Simulation summary

## Tl2PbInBr6 [R3]
r²SCAN+rVV10 shifted to the HSE06 gap results
index of refraction at 589 nm for light polarized perpendicular to the c-axis: 2.16
refractive index n in the crystallographic c direction at λ = 589 nm: 2.19

## triclinic TiV3O8 [#1]
r²SCAN+U shifted to the HSE06 gap results
RI at 589 nm (vibration direction 23° from a): 2.53
principal refractive index at 589 nm (axis inclined 28° to c): 2.61
refractive index at 589 nm for light polarized at 36° to b: 2.72

## triclinic C12H10N4O3 [#2]
r²SCAN+rVV10 shifted to the HSE06 gap results
RI at 589 nm (almost normal to the bc plane): 1.56
refractive index at 589 nm for light polarized at 34° to b: 2.10
principal refractive index at 589 nm (axis inclined 42° to c): 2.17

## C11H9CdN7O4 [P-1]
r²SCAN+rVV10 shifted to the HSE06 gap results
principal refractive index at 589 nm (axis inclined 23° to c): 1.59
RI at 589 nm (vibration direction 43° from a): 1.94
refractive index at 589 nm for light polarized at 12° to b: 2.01